| Compound | Space group | Case | Method | Remark | Result | experiment |
|---|---|---|---|---|---|---|
| Sc2InN3 | #139 | uniaxially strained by -2.4% along [001] | DFT-PBEsol | - | lattice constant a 3.217 Å; lattice constant c 13.34 Å; density 5.938 g/cm³; mean distance to the nearest neighbour 2.186 Å; shortest distance from Sc to its first shell of neighbours 2.151 Å; longest distance from Sc to its first shell of neighbours 2.275 Å | - |
| ordered Si0.5Sn0.5 | #44 | - | DFT (r2SCAN) | - | theoretical gap between filled and empty levels 0.103 eV | - |
| Ti2CIn MAX phase | - | - | DFT-PBEsol | - | density 6.298 g/cm³; mean distance to the nearest neighbour 2.330 Å; lattice constant a 3.108 Å; lattice constant c 14.03 Å; mean distance from the In site to its 12 nearest neighbours 3.054 Å | density = 6.2 g/cm³ (theoretical density from lattice parameters), a = 3.13, c = 14.06 Å (MAX phase) |
| NiAs-type PtBi | P63/mmc | - | DFT (r2SCAN) | - | theoretical band gap 0.00 eV | band gap = 0 eV (B8_1, a metal, no gap) |
| zinc blende ZnO | - | ε_biax = -3% in the (111) plane, all other strains zero | HSE06@PBE | - | theoretical smallest direct gap 2.583 eV | unstrained ZnO (zinc blende, F-43m): band gap = 3.27 eV |
| ordered Cd0.5Hg0.5S | #115 | ε_biax = -2.25% in the (001) plane, all other strains zero | DFT-PBE | - | energy relative to the unstrained cell 10.23 meV/atom; mean in-plane stress, positive in tension -2.751 GPa | - |
| KAg4VO4 | #216 | - | hybrid DFT (HSE06) | - | theoretical least direct gap 3.44 eV | - |
| AgNbO(SeO3)2 | Cmcm | - | HSE06+D3 | - | formation energy -1.29 eV/atom | - |
| Ta2W2O11 | #166 | - | DFT-PBE | - | theoretical least direct gap 2.88 eV | - |
| MoSe2 with 40% MoS2, doped with 10^20.7 cm⁻³ Ta and 10^16.3 cm⁻³ O, grown at 1100 °C with anion share 0 and 10^−4 bar of hydrogen, annealed at 675 °C | - | - | r2SCAN | hydrogen from H2 or its compound with the anion, whichever gives it the lower chemical potential; in holes, at the solubility limit | log10 of the doping limit per cm³ 20.95 | - |
| CuNiO2 | C2/m | - | r2SCAN+U | - | theoretical band gap 1.15 eV | CuNiO2 (phase not stated): band gap = 2.4 eV (sol-gel film on p-Si) |
| CsPF6 | R-3m | - | DFT (r2SCAN) | - | electronic permittivity 1.94 | - |